Within AFQMC, Na2O (P63mc) is found to have a cohesive energy of 2.945 eV/atom. As measured, Na2O (Fm-3m) has a cohesive energy of 3.04 eV per atom.

Within r2SCAN shifted to the HSE06 gap, LiAsSe2 (P1) is found to have a refractive index in the long-wavelength limit of 3.18, an electronic contribution to the dielectric constant of 10.1, a RI at 589 nm of 3.93, a Δn(λ → ∞) of 0.286, a birefringence at 589 nm of 0.543 and a threshold energy for direct absorption of 1 per micrometer of 1.46 eV.